| compound | space group | theory | result |
|---|---|---|---|
| gamma′-NbCo₃ | - | HSEsol | unit cell volume (Z = 1) 44.84 Å³; volume per atom 11.21 Å³ |
| V₂GaC MAX phase | - | PBEsol | unit cell volume 92.72 Å³; number of formula units Z 2 |
| CoPtNi₂Ge₂ | P4mm | SevenNet-0 (machine-learned potential) | unit cell volume (6 atoms) 79.33 Å³ |
| Y₃Ni₂Cu₃ | P6̄2m | r²SCAN | unit cell volume 145.6 Å³; number of atoms in the cell 8 |
| ZnHf₄S₈ | F4̄3m | r²SCAN | unit cell volume (Z = 4) 1112 Å³; volume per atom 21.39 Å³ |
| ScAl₂N₃ | Cmc2₁ | r²SCAN | unit cell volume 276.2 Å³; number of atoms in the cell 24; volume per atom 11.51 Å³ |
| Ti₄CN₃ | Pmmm | r²SCAN+SOC | unit cell volume 77.03 Å³; number of atoms in the cell 8; volume per atom 9.629 Å³ |
| B2 RuGa | Pm-3m | r²SCAN | unit cell volume 26.98 Å³; number of formula units Z 1; volume per atom 13.49 Å³ |